Calculated properties

Q: What does DFT (PBE) give for Ni₅In₂As [Pbam]?
A: The cell volume V (Z = 2) is 220.0 Å³ and the volume per atom is 13.75 Å³.

Task: estimate the r2SCAN+rVV10 result for RbAgZnS₂ [P2₁/c].
Answer: cell volume V (40 atoms) 882.4 Å³ and volume per atom 22.06 Å³

Q: What does DFT (PBEsol) give for InGa₆AlN₈ [P4̄2m]?
A: The cell volume V is 187.5 Å³, the number of atoms in the cell is 16 and the volume per atom is 11.72 Å³.

Q: What does SevenNet-0+D3(BJ) (machine-learned potential) give for Si₃CO₈ [C2]?
A: The cell volume V is 278.9 Å³ and the number of formula units Z is 2.

Q: What does hybrid DFT (HSE06) give for Ru₂NiAl₂ [I4mm]?
A: The cell volume V (Z = 2) is 127.0 Å³ and the volume per atom is 12.70 Å³.

Task: estimate the rev-vdW-DF2 result for Hf₂ZrSn₂Se₁₀ [P3̄m1].
Answer: cell volume V 383.6 Å³, number of formula units Z 1 and volume per atom 25.57 Å³

Task: estimate the DFT (PBEsol) result for In2B2NAs3 [Amm2].
Answer: cell volume V 280.2 Å³ and number of formula units Z 2

Q: What does DFT (PBEsol) give for WMo₂Pt [Amm2]?
A: The cell volume V is 243.4 Å³, the number of atoms in the cell is 16 and the volume per atom is 15.21 Å³.

Q: What does DFT (r2SCAN) give for VTiTaGe₃ [Imm2]?
A: The cell volume V is 203.3 Å³ and the number of atoms in the cell is 12.

Task: estimate the MACE-MPA-0 (machine-learned potential) result for BaCu₂Ga₂ [P4/nmm].
Answer: cell volume V (10 atoms) 209.2 Å³

Task: estimate the PET-OMat-S (machine-learned potential) result for YGa₆ [Pm3̄m].
Answer: cell volume V 210.6 Å³, number of formula units Z 1 and volume per atom 30.08 Å³

Q: What does SevenNet-0 (machine-learned potential) give for HfTiZrPd [P4mm]?
A: The cell volume V is 77.35 Å³ and the number of atoms in the cell is 4.

Task: estimate the DFT (r2SCAN) result for Ti4Mn6AlGe [I4mm].
Answer: cell volume V 340.8 Å³ and number of atoms in the cell 24

Q: What does r2SCAN+U give for Ti₂GeO₅ [Imma]?
A: The cell volume V is 1915 Å³ and the number of formula units Z is 20.

Q: What does Stillinger-Weber (force field) give for Zn₃SeTe₂ [P4̄m2]?
A: The cell volume V is 318.0 Å³ and the number of formula units Z is 2.

Q: What does r2SCAN+rVV10 give for PrPd2In7 [I4/mmm]?
A: The cell volume V is 461.2 Å³, the number of formula units Z is 2 and the volume per atom is 23.06 Å³.

Q: What does DFT (r2SCAN) give for La3LuAg4O4 [I4mm]?
A: The cell volume V (Z = 2) is 487.6 Å³.

Q: What does CHGNet 0.3.0 (machine-learned potential) give for ScTe [P4/nmm] (remark: doubtful: it relaxed to a cell whose proportions differ from the given one's by over 8%)?
A: The cell volume V (Z = 2) is 101.5 Å³.

Task: estimate the DFT (r2SCAN) result for CsAgTeF6 [P1].
Answer: cell volume V 176.1 Å³, number of formula units Z 1 and volume per atom 19.57 Å³

Task: estimate the PBE+D3(BJ) result for BiSbSe₃ [R3m].
Answer: cell volume V (hexagonal axes) 408.0 Å³, number of formula units Z 3 and volume per atom 27.20 Å³

Q: What does DFT (r2SCAN) give for Hf [P6₃/mmc]?
A: The cell volume V (6 atoms) is 135.0 Å³.

Task: estimate the LAK result for Sc₃AuGa₃Si₂ [P6̄2m].
Answer: cell volume V 160.2 Å³ and number of atoms in the cell 9

Task: estimate the r2SCAN+rVV10 result for NbPd2 [Immm].
Answer: cell volume V 92.46 Å³, number of formula units Z 2 and volume per atom 15.41 Å³

Q: What does r2SCAN+D3(BJ)-ATM give for Mg₄S₃O₅ [R3]?
A: The cell volume V (hexagonal axes, Z = 3) is 450.7 Å³.